* BaAgRu2O8 (C2/m): DFT-r2SCAN calculated density 4.73 g/cm3
* monoclinic WMo3Nb4B4 (Cm, monoclinic): DFT-r2SCAN mean density of states in a window of roughly ±0.4 eV centred on E_F 0.333 states/eV per atom, energy relative to the composition-weighted average of NbMoB and NbWB in their Cmcm forms -0.405 meV per atom
* Ti4RhPd (Cmmm): DFT-r2SCAN plasma frequency 4.01 eV, RMS Fermi velocity 3.93 ×10⁵ m/s, resistivity–mean free path product (ρλ) 12.8 ×10⁻¹⁶ Ω m², minimum plasma frequency 3.52 eV, plasma frequency along the direction where it is highest 4.37 eV, ρλ product along the best axis 11.7 ×10⁻¹⁶ Ω m²
* Pd7PtIn2Al2 (Pm): RPBE (remark: +1.57 eV on another face) energy of oxygen adsorption with the revised Perdew–Burke–Ernzerhof (RPBE) functional 0.46 eV
* hexagonal GaRhZr (11-21) surface (P-62m, hexagonal), 2 Rh termination above 2 Zr: DFT-r2SCAN workfunction 4.12 eV
* monoclinic InAlGaB2N5 (Cm, monoclinic), -2.4% biaxial strain parallel to (001), zero out-of-plane strain: DFT-r2SCAN (remark: without LO-TO splitting) highest optical phonon frequency at Γ 1059 cm^-1
* monoclinic LuBr2Cl (C2/m, monoclinic): r2SCAN+rVV10 zz component of the Lu electric-field-gradient tensor in its principal axis system -2.50 ×10²¹ V/m², η_Q(Lu) 0.64, magnitude of the Lu quadrupole coupling constant 211 MHz, frequency of the uppermost Lu NQR line 43.2 MHz, zz component of the Br electric-field-gradient tensor in its principal axis system -11.2 ×10²¹ V/m², η_Q(Br) 0.19
* Li3TaTe4 (P-43m): PET-OMat-S (machine-learned potential) bulk modulus B 8 GPa